Q: What does DFT (r2SCAN) give for TiGe2O6 (Cc)?
A: The unit cell volume (36 atoms) is 524.9 Å³.

Q: What does DFT (r2SCAN) give for SrTaP2O8 (C2/m)?
A: The volume of the conventional unit cell is 326.3 Å³, the number of atoms in the cell is 24 and the volume per atom is 13.59 Å³.

Task: estimate the hybrid DFT (HSE06) result for Mg2B (P-3m1).
Answer: conventional cell volume (6 atoms) 94.89 Å³

Task: estimate the DFT (PBEsol) result for CoAlCu (I4mm).
Answer: unit cell volume (6 atoms) 69.10 Å³

Task: estimate the r2SCAN+D3(BJ)-ATM+SOC result for Pt2CuAg5 (I4/mmm).
Answer: unit cell volume 252.9 Å³ and number of atoms in the cell 16

Q: What does DFT (r2SCAN) give for BeAsH (Pmc21)?
A: The unit cell volume (6 atoms) is 77.76 Å³.

Task: estimate the DFT (PBE) result for HfNbGe4 (F222).
Answer: cell volume V 412.2 Å³ and number of atoms in the cell 24

Q: What does DFT (r2SCAN) give for Ca6Ni2As (P-3m1)?
A: The cell volume is 296.7 Å³ and the number of formula units Z is 1.

Q: What does DFT (PBEsol) give for ZrU3S4Se4 (Pm)?
A: The cell volume (12 atoms) is 239.9 Å³.

Q: What does r2SCAN+rVV10 give for MgCdSe2 (P-4m2)?
A: The volume of the conventional unit cell is 108.7 Å³ and the number of formula units Z is 1.

Q: What does MACE-MPA-0 (machine-learned potential) give for AuCoS2 (C2/c)?
A: The unit cell volume (Z = 4) is 271.8 Å³.

Q: What does r2SCAN+rVV10 give for Ba2Sr2Sb2O (I4/mmm)?
A: The unit cell volume (14 atoms) is 457.7 Å³.

Task: estimate the DFT (PBEsol) result for LuBiAl2O6 (Fm-3m).
Answer: unit cell volume 405.0 Å³, number of atoms in the cell 40 and volume per atom 10.12 Å³

Task: estimate the DFT (r2SCAN) result for SrSnS2 (Cm).
Answer: volume of the conventional unit cell 214.7 Å³, number of atoms in the cell 8 and volume per atom 26.84 Å³

Q: What does DFT (r2SCAN) give for ordered Ga0.625Al0.375P (R3m)?
A: The conventional cell volume (hexagonal axes) is 976.1 Å³ and the number of atoms in the cell is 48.

Task: estimate the BEEF-vdW result for ScAuGe (P-6m2).
Answer: unit-cell volume 115.6 Å³ and number of atoms in the cell 6

Task: estimate the r2SCAN+rVV10 result for LiAs3O4Cl2 (Pc).
Answer: unit cell volume 641.6 Å³ and number of formula units Z 4

Q: What does r2SCAN+rVV10 give for PtGa3(NO2)4(NO3)16 (C2)?
A: The unit-cell volume (Z = 2) is 1912 Å³ and the volume per atom is 11.95 Å³.

Q: What does DFT (PBEsol) give for BiAs7 (R3m)?
A: The unit cell volume (hexagonal axes) is 558.6 Å³, the number of formula units Z is 3 and the volume per atom is 23.27 Å³.

Q: What does r2SCAN+rVV10 give for TlBi2CuS4 (Cmcm)?
A: The volume of the unit cell (32 atoms) is 769.9 Å³.

Q: What does hybrid DFT (HSE06) give for Ta3SiC (Cmcm)?
A: The unit-cell volume (Z = 4) is 282.0 Å³.

Task: estimate the r2SCAN+U result for V5OF8 (Immm).
Answer: unit-cell volume (28 atoms) 351.1 Å³

Q: What does DFT (PBEsol) give for Cd4P2I3 (Pbca)?
A: The cell volume V (72 atoms) is 2036 Å³.

Task: estimate the PET-OMat-S (machine-learned potential) result for ordered AlP0.25As0.75 (I-42m).
Answer: cell volume V 365.4 Å³ and number of atoms in the cell 16